First-principles data

Nb2Fe3Co (P63/mmc) by r2SCAN+rVV10 => volume of the conventional unit cell (12 atoms) 161.3 Å³
triclinic HgTi₁₅O₃₂ (P1̄, triclinic) by r2SCANh => unit cell volume (48 atoms) 509.8 Å³, volume per atom 10.62 Å³